Simulation summary

NbV8W3 (space group P3m1) by r2SCAN meta-GGA → mean Bader basin volume V_Bader of Nb 15.4 Å3, mean Bader basin volume V_Bader of V 11.9 Å3, mean Bader basin volume V_Bader of W 20.4 Å3
tetragonal W2B (ditungsten boride) (space group I4/mcm), (110) in-plane biaxial strain of -1.5% by AM05 → density of electronic states g(E) within roughly 0.2 eV on either side of the Fermi level 0.568 states/eV per atom
orthorhombic BaCl2·H2O (space group Pnma), O self-interstitial by r²SCAN with HSE06 band edges → full width at half maximum of the emission band at 300 K for electron capture at charge +1 0.69 eV
Cd2SnO3 (space group P-3m1) by MACE-MPA-0 (machine-learned potential) → elastic tensor component C44 35.09 GPa, Poisson's ratio (Voigt–Reuss–Hill average) 0.364, isotropic aggregate VP 4.615 km/s, aggregate shear-wave velocity VS 2.135 km/s, Debye characteristic temperature from elastic data 292.3 K
hexagonal Sc3NiIn (space group P6_3/mmc) by r2SCAN meta-GGA → real dielectric function ε1(633 nm) 0.23, imaginary part of the dielectric function at 633 nm 21
Na2TlBiBr6 (space group R3) by r²SCAN shifted to the HSE06 gap+SOC → refractive index extrapolated to infinite wavelength 2.08, ion-clamped dielectric constant 4.34, refractive index n (λ = 589 nm) 2.25, Δn (long-wavelength limit) 0.008, refractive-index anisotropy at 589 nm 0.010, photon energy at which the direct absorption coefficient reaches 1 μm⁻¹ 2.59 eV
orthorhombic PbZrO3(100)/hexagonal SrP(10-10) heterostructure by r²SCAN+rVV10 with HSE06 band edges → valence-band edge of PbZrO3 above that of SrP -2.70 eV, conduction-band edge of PbZrO3 above that of SrP -0.301 eV
monoclinic Ga3In2P4Sb (space group Cm) by GGA-PBEsol → frequency of the lowest Γ-point optical mode (negative values denote imaginary frequencies) 50.49 cm^-1
monoclinic Ag3IrBr2F6 (space group C2/m) by r2SCAN meta-GGA → first-neighbor distance r(Ir–F) 1.88 Å, first-neighbor distance r(Ag–F) 2.55 Å, first-neighbor distance r(Ag–Br) 2.57 Å
monoclinic AlCl3 (aluminum chloride) (space group C2/m), (110)-oriented surface, terminated by Cl over Al by r²SCAN+rVV10 → vertical relaxation of surface chlorine (negative towards the centre of the slab) 0.90 Å
Ca3Mg8Zn3 (space group Immm) by r2SCAN meta-GGA → unscreened plasma frequency 4.79 eV, rms Fermi velocity ⟨v_F²⟩^(1/2) 6.38 ×10⁵ m/s, ρλ 14.4 ×10⁻¹⁶ Ω m², minimum unscreened plasma frequency 4.19 eV, plasma frequency along the direction where it is highest 5.26 eV, ρλ along the most favorable axis 12.2 ×10⁻¹⁶ Ω m²
rhombohedral PtIrTe2 (space group R3m) by r²SCAN+D4 → formation energy -0.15 eV atom⁻¹
monoclinic W10O29(001) surface (space group P2/m), terminated by O over O, WO, O, O, W, O and O by r2SCAN meta-GGA → vacuum work function 7.00 eV
HoCr2O5 (space group P21/c) by r²SCAN+U → formation energy -2.81 eV atom⁻¹
monoclinic Na2CuCdF6 (space group P2_1/c) by r²SCAN+U → distance to the convex hull 33 meV/atom, density 4.38 g/cm³
KLiHfF6 (space group P-31c) by r2SCAN meta-GGA → root-mean-square displacement of fluorine along the c axis at 298 K 0.182 Å, root mean square atomic displacement (F, ⊥ c, 298 K) 0.163 Å
orthorhombic CoPt5(100) surface (space group Cmmm), film thickness 7.7 Å by BEEF-vdW (remark: doubtful: it includes the strain energy of another functional's geometry) → surface formation energy 1.93 J/m2
rhombohedral FeCo2Ni (space group R3m), Ga atom occupying a Ni lattice site, 11.1% Ga doping by r2SCAN meta-GGA → density of electronic states g(E) within roughly 0.4 eV on either side of the Fermi level 0.793 states/eV per atom, electron spin polarization in an energy window around EF -64.71 %, total magnetization of the cell 61.22 Bohr magnetons, highest spin moment of any atom 2.763 Bohr magnetons
P63mc InN(10-10) on Cmcm InVO4(011) by r²SCAN+rVV10 → separation work 0.98 J/m2, shortest interatomic distance across the interface 2.20 Å, dipole-induced potential shift at the interface -0.10 eV
hexagonal Y3Mg3Pd2Cu (space group P-62m) by r2SCAN meta-GGA → main component Vzz of the EFG tensor at Pd 8.36 ×10²¹ V/m², η of the EFG at Pd 0.00, Pd quadrupolar coupling constant CQ (absolute value) 133 MHz, position of the highest-frequency peak in the palladium NQR spectrum 40.0 MHz, main component Vzz of the EFG tensor at Cu 0.43 ×10²¹ V/m², η of the EFG at Cu 0.00
monoclinic In3AlP3Bi (space group Cm) by PET-OMat-S+D3(BJ) (machine-learned potential) → formation energy -0.12 eV atom⁻¹
AgScP2Se6 (space group P-31c), Ag vacancy by HSE06 hybrid DFT (remark: From another starting structure this defect rearranged the whole cell, so a lower form exists, its energies are upper limits, and its levels may be wrong) → trap level Et − Ev (1-/0) 0.13 eV, trap depth Ec − Et (1-/0) 2.26 eV
tetragonal Ta5Ni4P4(100) surface (space group I4/m), terminated by P over Ta by r2SCAN meta-GGA → isotropic surface stress f (tensile positive) 3.2 N/m
rhombohedral K4HgP2 (space group R-3m), (11-20) in-plane biaxial strain of -0.5% by GGA-PBEsol (remark: doubtful) → hole effective mass (harmonic mean over directions) 2.212 m_0
monoclinic In(TeO3)F (space group P2_1/c) by r²SCAN+rVV10 → E_vac − E_CBM (monolayer) 2.76 eV, monolayer thickness between outermost atomic centers 6.11 Å, interlayer spacing in the crystal 8.13 Å, closest atomic contact between neighboring layers 2.87 Å
orthorhombic SrMgO2 (space group Pnma), electron transport by r²SCAN+SOC → Seebeck coefficient S at T = 600 K and doping concentration 1e+18 cm⁻³ -462 μV/K, Seebeck coefficient S at T = 600 K and doping concentration 1e+19 cm⁻³ -267 μV/K, Seebeck coefficient S at T = 600 K and doping concentration 1e+20 cm⁻³ -103 μV/K
triclinic Tl2InTiBr6 (space group P-1) by HSE06 hybrid DFT → largest unsigned sphere-projected magnetic moment among titanium sites 0.87 Bohr magnetons
TaV2Mo2Si10 (space group I4/mmm) by optPBE-vdW → density of electronic states g(E) within roughly 0.4 eV on either side of the Fermi level 0.294 states/eV per atom
Ga3P2Sb (space group I-4m2), at 6 GPa by PET-MAD-S 1.6+D3(BJ) (machine-learned potential) → mean κ_lat (T = 300 K) 26.38 W/(m·K), phonon thermal conductivity κph in the plane normal to c at 300 K 30.34 W/(m·K), isotopically pure lattice thermal conductivity κ_pure at 300 K, averaged over x, y and z 27.52 W/(m·K)
TlPuSbO6 (space group Cm) by r2SCAN meta-GGA → first-neighbor distance r(Pu–O) 1.90 Å, first-neighbor distance r(Sb–O) 1.94 Å, first-neighbor distance r(Tl–O) 2.82 Å
tetragonal MgBeSi2P4 (space group I-4) by r2SCAN meta-GGA → shear modulus of elasticity 52 GPa, Young modulus 130 GPa
orthorhombic Y6Rh5Au (space group Cmmm) by r2SCAN meta-GGA → abs. cross section per particle volume (small sphere in water, 400–700 nm) 24 μm²/μm³, abs. cross section per particle volume (small sphere in water, 700–1350 nm) 6.1 μm²/μm³